compound & symmetry & theory & result \\
\hline
PdAgZnIn intermetallic & F$\bar{4}$3m, No. 216 & r²SCAN & energy above hull 84 meV/atom; cohesive energy 2.98 eV/atom; states at Fermi level 0.27 per eV per atom; unenhanced Sommerfeld coefficient 2.52 mJ/(mol K²); density 9.87 g/cm³ \\
Au$_3$InSn$_3$ intermetallic & R$\bar{3}$, No. 148 & r²SCAN & energy above hull 104 meV/atom; cohesive energy 3.27 eV/atom; states at Fermi level 0.37 per eV per atom; unenhanced Sommerfeld coefficient 6.16 mJ/(mol K²); density 10.07 g/cm³; formation energy with spin-orbit coupling -0.064 eV/atom \\
nickel molybdenum selenide NiMo$_6$Se$_8$ & P1, No. 1 & r²SCAN & energy above hull 36 meV/atom; cohesive energy 4.48 eV/atom; states at Fermi level 0.18 per eV per atom; unenhanced Sommerfeld coefficient 6.5 mJ/(mol K²); density 6.72 g/cm³ \\
strontium platinum tin antimonide SrPt$_2$SnSb & P4/nmm, No. 129 & r²SCAN & energy above hull 27 meV/atom; cohesive energy 4.66 eV/atom; states at Fermi level 0.42 per eV per atom; unenhanced Sommerfeld coefficient 4.95 mJ/(mol K²); density 10.33 g/cm³; formation energy with spin-orbit coupling -0.839 eV/atom \\
manganese ruthenium arsenide Mn$_2$RuAs & F$\bar{4}$3m, No. 216 & r²SCAN & energy above hull 194 meV/atom; cohesive energy 4.04 eV/atom; states at Fermi level 0.65 per eV per atom; unenhanced Sommerfeld coefficient 6.16 mJ/(mol K²); density 8.59 g/cm³ \\
titanium aluminum antimonide TiAlSb & I4/mmm, No. 139 & r²SCAN & energy above hull 98 meV/atom; cohesive energy 3.98 eV/atom; states at Fermi level 0.33 per eV per atom; unenhanced Sommerfeld coefficient 2.34 mJ/(mol K²); density 5.59 g/cm³; formation energy with spin-orbit coupling -0.376 eV/atom \\
MnCoAl$_2$ intermetallic & I4/mmm, No. 139 & r²SCAN & energy above hull 80 meV/atom; cohesive energy 4.14 eV/atom; states at Fermi level 0.40 per eV per atom; unenhanced Sommerfeld coefficient 3.76 mJ/(mol K²); density 5.56 g/cm³ \\
YRuSn intermetallic & Pnma, No. 62 & r²SCAN & energy above hull 62 meV/atom; cohesive energy 5.12 eV/atom; states at Fermi level 0.61 per eV per atom; unenhanced Sommerfeld coefficient 4.35 mJ/(mol K²); density 8.10 g/cm³; formation energy with spin-orbit coupling -0.561 eV/atom \\
HfZrNi$_4$In$_2$ intermetallic & P$\bar{6}$m2, No. 187 & r²SCAN & energy above hull 40 meV/atom; cohesive energy 4.85 eV/atom; states at Fermi level 0.60 per eV per atom; unenhanced Sommerfeld coefficient 11.36 mJ/(mol K²); density 9.66 g/cm³; formation energy with spin-orbit coupling -0.421 eV/atom \\
Fe5Al & C2/m & r²SCAN & energy above hull 0.0 meV/atom; cohesive energy 4.62 eV/atom; states at Fermi level 0.49 per eV per atom; unenhanced Sommerfeld coefficient 6.90 mJ/(mol K²); density 7.10 g/cm³ \\
titanium vanadium boride TiV$_2$B$_2$ & P4/mbm, No. 127 & r²SCAN & energy above hull 92 meV/atom; cohesive energy 5.96 eV/atom; states at Fermi level 0.65 per eV per atom; unenhanced Sommerfeld coefficient 7.70 mJ/(mol K²); density 5.51 g/cm³ \\
Cu3Ag & P4/mmm & r²SCAN & energy above hull 80 meV/atom; cohesive energy 3.56 eV/atom; states at Fermi level 0.28 per eV per atom; unenhanced Sommerfeld coefficient 2.64 mJ/(mol K²); density 9.57 g/cm³ \\
ScZr4N4 & I4/m & r²SCAN & energy above hull 45 meV/atom; cohesive energy 6.89 eV/atom; states at Fermi level 0.37 per eV per atom; unenhanced Sommerfeld coefficient 7.74 mJ/(mol K²); density 6.41 g/cm³ \\
MoRh$_5$ intermetallic & Cmmm, No. 65 & r²SCAN & energy above hull 8 meV/atom; cohesive energy 5.65 eV/atom; states at Fermi level 0.76 per eV per atom; unenhanced Sommerfeld coefficient 10.80 mJ/(mol K²); density 12.1 g/cm³ \\
Au$_5$ZnSn intermetallic & P4/mmm, No. 123 & r²SCAN & energy above hull 109 meV/atom; cohesive energy 3.13 eV/atom; states at Fermi level 0.32 per eV per atom; unenhanced Sommerfeld coefficient 5.32 mJ/(mol K²); density 14.79 g/cm³; formation energy with spin-orbit coupling -0.002 eV/atom \\
La$_3$Pt$_8$Cu intermetallic & R3m, No. 160 & r²SCAN & energy above hull 37 meV/atom; cohesive energy 6.06 eV/atom; states at Fermi level 0.56 per eV per atom; unenhanced Sommerfeld coefficient 15.7 mJ/(mol K²); density 14.69 g/cm³; formation energy with spin-orbit coupling -0.936 eV/atom \\